Tm2Tl3SbS6 in C2/m
functional: r²SCAN+rVV10
cell volume: 603.1 Å³
number of atoms in the cell: 24
volume per atom: 25.13 Å³

TiWNbC3 in Cm
functional: PET-OMAD-S (machine-learned potential)
cell volume (Z = 2): 128.2 Å³

CdBeSe2 in Pmc2_1
functional: r²SCAN+D3(BJ)-ATM
cell volume: 176.8 Å³
number of formula units Z: 2
volume per atom: 22.10 Å³

Na3Sr24Ca46P47 in P31m
functional: LAK
cell volume: 3474 Å³
number of formula units Z: 1

NiLiTe2 in R-3m
functional: PBEsol
cell volume (hexagonal axes, Z = 3): 249.0 Å³

MgBe2P2 in P-3m1
functional: HSE06
cell volume: 70.69 Å³
number of formula units Z: 1
volume per atom: 14.14 Å³

NiCo in R-3m
functional: r2SCAN
cell volume (hexagonal axes): 63.48 Å³
number of formula units Z: 3

LiGaS2 (lithium thiogallate) in R-3m
functional: PBE
cell volume (hexagonal axes): 202.8 Å³
number of formula units Z: 3

thortveitite-type indium germanate in C2/m
functional: vdW-DF-cx
cell volume (Z = 2): 294.1 Å³

Al2PdSr2 in C2/c
functional: r2SCAN
cell volume: 542.6 Å³
number of atoms in the cell: 20

In3Ti2 in P4/m
functional: MACE-MPA-0 (machine-learned potential)
cell volume (Z = 2): 199.1 Å³

WRh in Pmma
functional: HSE06
cell volume (4 atoms): 57.77 Å³

ReNbTaS6 in Cm
functional: r²SCAN+D3(BJ)
cell volume (Z = 2): 345.7 Å³
volume per atom: 19.21 Å³

PdCaSb2O6 in R3
functional: MACE-MPA-0 (machine-learned potential)
cell volume (hexagonal axes, 30 atoms): 455.4 Å³
volume per atom: 15.18 Å³

NaCoPO4 (sodium cobalt phosphate) in Pnma
functional: r²SCAN+U
cell volume: 301.6 Å³
number of atoms in the cell: 28

VZnO3 in Cmcm
functional: r²SCAN+U
cell volume (20 atoms): 278.6 Å³
volume per atom: 13.93 Å³